With r²SCAN with HSE06 band edges, we obtain for a H_{i} center in Sr2LaGaO5 (Fmmm) (at the allowed chemical potentials that minimize its formation energy) a defect formation energy E^f for a mid-gap Fermi level of 0.66 eV.
Calculations on NaLiSnO3 (C2/m) with DFT-r2SCAN yield a theoretical smallest direct band-gap energy Eg,dir of 3.90 eV and a theoretical band gap in the presence of spin-orbit coupling of 3.80 eV.